At the PBE level, CoCu in P4/nmm, #129 (remark: another spin order may be lower) shows a net moment of 1.50 μB/formula unit. At the r2SCAN level, MnAuSb in F-43m shows a net moment of 0.00 μB/formula unit. At the r2SCAN level, Ac3AsS3 in R3c shows a net moment of 0.00 μB/formula unit. According to LDA, Pt7FeNi8 in Fmmm (remark: another spin order may be lower) has a net moment of 9.58 μB/formula unit. At the r2SCAN level, Ca17Mg11Al in Cm, #8 shows a net moment of 0.21 μB/formula unit. According to r2SCAN+rVV10, Mg3As2Cl12 in Cm, #8 has a net moment of 0.00 μB/formula unit. At the r2SCAN level, LiBO2 in I-42d shows a net moment of 0.00 μB/formula unit. According to r2SCAN, ScRu6Ge6 in P6/mmm, #191 has a net moment of 0.00 μB/formula unit.